DFT results

According to r2SCAN, a (21-32) slab of PtB [P6_3/mmc, No. 194] (remark: perhaps lowered by a distortion) has a surface energy σ of 0.5 J/m^2.

According to r²SCAN+rVV10, NiMnTeS [R3m, No. 160] (temp. 300 K) (remark: metallic, and in good metals electrons carry most of the heat; the lattice part leaves out scattering by electrons, so may be too high) has a lattice thermal conductivity (κl) along [100] of 4.6 W/mK, a κ_lat (b axis) of 4.6 W/mK and a κL along c of 1.2 W/mK.

According to EAM (force field), TiTaNiAl5 [P2, No. 3] (remark: doubtful: it relaxed to a cell whose proportions differ from the given one's by over 8%) has a frequency of the lowest Γ-point optical mode (negative values denote imaginary frequencies) of 59.04 cm^-1.

According to r²SCAN+rVV10, Fm-3m CoSi2(110) on R-3m CdCN2(11-20) has a minimum atom–atom distance between film and substrate of 1.86 Å and a potential step due to the interface dipole of 1.48 eV.